Computed values

Ir6RuW5 (space group Immm) / r2SCAN meta-GGA / Im ε_inter at ħω = 3 eV: 26 / Im ε_inter at ħω = 5 eV: 14